DFT results

crystal	symmetry	system	theory	activation energy for migration in all three dimensions [eV]
Ba3Al2Ge4	C2/m, monoclinic	Ge_i diffusion, path: the easiest that leads in all three directions	r²SCAN on a learned potential's paths	1.09
chalcopyrite CGSe	I-42d, tetragonal	Cu_i diffusion, ion charge: 1, path: the easiest that leads in all three directions	r²SCAN on a learned potential's paths	0.24
Y5Mo2O12	C2, monoclinic	yttrium vacancy migration, ion charge: 3, path: the easiest that leads in all three directions	r²SCAN+U on a learned potential's paths	3.42
Gd3NbO7	C2221	Gd migration by the vacancy mechanism, charge: 3, path: the easiest that leads in all three directions	r²SCAN on a learned potential's paths	2.42
Ruddlesden-Popper distrontium titanate	I4/mmm, tetragonal	strontium vacancy migration, ion charge: 2, path: the easiest that leads in all three directions	r²SCAN on a learned potential's paths	4.40
G-lanthanum pyrosilicate	P21/c, monoclinic	La_i diffusion, ion charge: 3, path: the easiest that leads in all three directions	r²SCAN on a learned potential's paths	2.24